According to r2SCAN+rVV10, Ti2O2N (P-3m1) has a volume of the unit cell (Z = 1) of 52.25 Å³.
According to r2SCAN, Hf₂GeSiO₈ (No. 12) has a volume of the unit cell (24 atoms) of 251.5 Å³.
At the r2SCAN level, the niobium chromium nitride NbCrN (No. 129) shows a volume of the unit cell (Z = 2) of 66.61 Å³ and a volume per atom of 11.10 Å³.
At the rev-vdW-DF2 level, HfGePo (No. 129) shows a volume of the unit cell (6 atoms) of 146.9 Å³.
According to r2SCAN+rVV10, the manganese iron oxide Mn₂Fe₂O₅ (No. 63) has a volume of the unit cell (36 atoms) of 360.4 Å³ and a volume per atom of 10.01 Å³.
According to PBEsol, HfPt₆Ag intermetallic (No. 123) has a volume of the unit cell (Z = 1) of 124.1 Å³.
At the r2SCAN level, the nickel tin bismuth sulfide Ni₃SnBiS₂ (No. 166) shows a volume of the unit cell (hexagonal axes, Z = 3) of 358.9 Å³.
According to r2SCAN+U, AlMoO3 (R3m) has a volume of the unit cell (hexagonal axes, Z = 3) of 158.1 Å³.
At the r2SCAN+rVV10 level, the lithium silver tantalum sulfide LiAg₂TaS₄ (No. 121) shows a volume of the unit cell (Z = 2) of 341.9 Å³ and a volume per atom of 21.37 Å³.
According to PET-MAD-S 1.6 (machine-learned potential), AuScZn₂ intermetallic (No. 225) has a volume of the unit cell of 257.2 Å³ and a number of atoms in the cell of 16.
According to PET-OMAD-S+D3(BJ) (machine-learned potential), InGaSSe (No. 156) has a volume of the unit cell of 190.2 Å³ and a number of formula units Z of 2.
According to LDA, the zirconium tin chloride ZrSnCl₈ (No. 3) has a volume of the unit cell (10 atoms) of 244.5 Å³ and a volume per atom of 24.45 Å³.
At the r2SCAN level, Ti₄SnPN₂ (No. 187) shows a volume of the unit cell (8 atoms) of 106.0 Å³.
At the r2SCAN+rVV10 level, the iron gallium sulfide Fe₂Ga₂S₅ (No. 164) (remark: not the ground state) shows a volume of the unit cell (Z = 1) of 169.8 Å³ and a volume per atom of 18.87 Å³.
According to PBE, wurtzite boron phosphide (No. 186) has a volume of the unit cell of 46.98 Å³, a number of atoms in the cell of 4 and a volume per atom of 11.74 Å³.
At the r2SCAN level, Ba₂Pd₃In₄Sn intermetallic (No. 115) shows a volume of the unit cell of 258.1 Å³ and a number of formula units Z of 1.
According to N12, CsYSe2 (R3m) has a volume of the unit cell (hexagonal axes) of 380.2 Å³, a number of atoms in the cell of 12 and a volume per atom of 31.68 Å³.
According to PBEsol, CoPtCu₁₀ intermetallic (No. 12) has a volume of the unit cell (24 atoms) of 278.9 Å³.
At the r2SCAN level, LaZrNi2 (Amm2) shows a volume of the unit cell (8 atoms) of 154.6 Å³ and a volume per atom of 19.33 Å³.
At the HSE06 level, the barium copper zinc oxide Ba₉Cu₂Zn₄O₁₄ (No. 12) shows a volume of the unit cell of 1034 Å³ and a number of atoms in the cell of 58.
According to r2SCAN, ScRuCuGa (F-43m) has a volume of the unit cell (16 atoms) of 235.2 Å³.
At the LDA level, the calcium tin telluride CaSn₂Te₃ (No. 164) shows a volume of the unit cell (6 atoms) of 184.6 Å³ and a volume per atom of 30.76 Å³.
At the r2SCAN level, silver bismuth tungstate (No. 82) shows a volume of the unit cell of 323.5 Å³, a number of atoms in the cell of 24 and a volume per atom of 13.48 Å³.
At the LDA level, B2 AgZn shows a volume of the unit cell of 29.04 Å³ and a number of formula units Z of 1.
According to rev-vdW-DF2, the strontium lead nitride Sr₂PbN (No. 63) has a volume of the unit cell of 417.9 Å³ and a number of formula units Z of 4.
At the PET-MAD-S 1.6+D3(BJ) (machine-learned potential) level, zinc-blende GaAs (F-43m) shows a volume of the unit cell (Z = 4) of 179.6 Å³.
At the r2SCAN level, the manganese iron sulfide Mn₄Fe₃S₇ (No. 59) shows a volume of the unit cell (Z = 2) of 570.4 Å³ and a volume per atom of 20.37 Å³.
According to SevenNet-0 (machine-learned potential), Ti₃Nb intermetallic (No. 139) has a volume of the unit cell of 141.1 Å³ and a number of atoms in the cell of 8.
At the r2SCAN+D3(BJ) level, calcium telluride (No. 166) shows a volume of the unit cell (hexagonal axes, Z = 6) of 514.8 Å³.
According to r2SCAN+U, the lithium chromium vanadium oxide LiCrVO₃ (No. 12) has a volume of the unit cell (24 atoms) of 218.2 Å³.
According to r2SCAN+rVV10, the cadmium zinc telluride Cd₃ZnTe₄ (No. 215) has a volume of the unit cell of 263.0 Å³ and a number of formula units Z of 1.
According to r2SCAN, La₆NbNi intermetallic (No. 11) has a volume of the unit cell (16 atoms) of 504.0 Å³ and a volume per atom of 31.50 Å³.